Calculated properties

- Zr6Ni2ON (C2/m): AM05 density of states within about 0.4 eV of the Fermi level 0.641 states/eV per atom